{"formula": "Bi4GeTe6S", "sg": "P-3m1", "xc": "HSE06 + spin-orbit coupling", "S_undoped(600 K) with DOS scattering [μV K⁻¹]": -72, "S_undoped(900 K) with DOS scattering [μV K⁻¹]": -74}
{"formula": "SnZrTe4", "sg": "Cmc21", "xc": "r2SCAN + spin-orbit coupling", "remark": "The undoped crystal's own electrons and holes change the coefficient by 10 μV/K or more up to 10¹⁹ per cm³ at 600 K and up to 10²⁰ at 900 K, and the second set's often at heavier doping and lower temperature too. Those values hang on the gap, and on giving electrons and holes the same relaxation time. r2SCAN usually makes a gap too narrow. HSE06 gives these bands a gap of 0.50 eV", "S_undoped(300 K) with DOS scattering [μV K⁻¹]": 308, "S_undoped(600 K) with DOS scattering [μV K⁻¹]": 182, "S_undoped(900 K) with DOS scattering [μV K⁻¹]": 137}
{"formula": "SnMgAg2S4", "sg": "P-42m", "xc": "HSE06 + spin-orbit coupling", "S_undoped(900 K) with DOS scattering [μV K⁻¹]": -865}
{"formula": "Cu2B2Se3S", "sg": "C2", "xc": "r2SCAN + spin-orbit coupling", "S_undoped(900 K) with DOS scattering [μV K⁻¹]": -504}